Simulation summary

When tetragonal magnesium thiogallate in No. 82 is calculated with r2SCAN, the me* (∥ ab) is 0.30 m_e and the electron effective mass along the c axis is 0.34 m_e.
When LiPr2(CN2)2F3 in C2/c is calculated with r2SCAN, the electron effective mass at 15° from the c axis is 1.1 m_e, the effective mass of electrons along the crystallographic b axis is 1.3 m_e and the electron effective mass at 15° from the normal to the bc plane is 1.6 m_e.
When monoclinic BiPaS4 in No. 12 is calculated with r2SCAN+rVV10, the electron effective mass along the c axis is 1.6 m_e, the effective mass of electrons along the crystallographic b axis is 2.1 m_e and the effective mass of electrons normal to the (100) plane is 25 m_e.
When triclinic CrV(P2O7)2 in No. 1 is calculated with r2SCAN+U, the electron effective mass along the a axis is 1.1 m_e.
We ran r2SCAN on triclinic GdRuO4 in No. 2 and found that its electron effective mass at 3° from the b axis is 0.43 m_e, its effective mass of electrons at an angle of 3° to the crystallographic a axis is 2.5 m_e and its me* (⊥ ab) is 48 m_e.
When CdBeTe2 in P-4m2 is calculated with r2SCAN+rVV10, the me* (∥ ab) is 0.45 m_e and the electron effective mass along the c axis is 0.22 m_e.
We ran r2SCAN+U on Li5Ni3Co2O10 in P-1 and found that its electron effective mass at 21° from [110] is 1.1 m_e and its electron effective mass at 8° from [101] is 5.2 m_e.
When NaPO3 in Pnma is calculated with r2SCAN, the effective mass of electrons along the crystallographic b axis is 0.52 m_e, the electron effective mass along the a axis is 0.55 m_e and the electron effective mass along the c axis is 0.55 m_e.
When monoclinic ordered SiSe1.5S0.5 in No. 8 is calculated with r2SCAN+rVV10, the effective mass of electrons at an angle of 4° to the crystallographic a axis is 0.53 m_e, the electron effective mass me* at 4° from the (001) normal is 0.65 m_e and the effective mass of electrons along the crystallographic b axis is 2.5 m_e.
We ran r2SCAN+rVV10 on monoclinic RbBaPSe4 in No. 11 and found that its effective mass of electrons along the crystallographic b axis is 0.52 m_e, its electron effective mass at 2° from [10−1] is 0.93 m_e and its electron effective mass at 18° from [101] is 1.7 m_e.
We ran r2SCAN on tetragonal Ba2Cu2CoO2S2 in No. 139 and found that its me* (∥ ab) is 4.3 m_e and its electron effective mass along the c axis is 4.8 m_e.
We ran r2SCAN on trigonal MgPdTeO6 in No. 163 and found that its me* (∥ ab) is 2.6 m_e and its electron effective mass along the c axis is 5.1 m_e.
We ran r2SCAN+rVV10 on K6OTe2 in P-3m1 and found that its me* (∥ ab) is 0.35 m_e and its electron effective mass along the c axis is 0.33 m_e.
When monoclinic GaCr3Se5 in No. 12 is calculated with r2SCAN, the effective mass of electrons along the crystallographic b axis is 2.0 m_e, the effective mass of electrons at an angle of 10° to the crystallographic a axis is 2.3 m_e and the electron effective mass me* at 10° from the (001) normal is 5.6 m_e.
When triclinic K2BiHCl6 in No. 1 is calculated with r2SCAN+rVV10, the electron effective mass at 18° from [101] is 2.3 m_e, the electron effective mass at 9° from [011] is 4.1 m_e and the electron effective mass at 12° from [11−1] is 5.0 m_e.
We ran r2SCAN+rVV10 on triclinic C12H8F6O3 in No. 2 and found that its electron effective mass along the a axis is 1.8 m_e and its effective mass of electrons (8° from the normal to the a–c plane) is 38 m_e.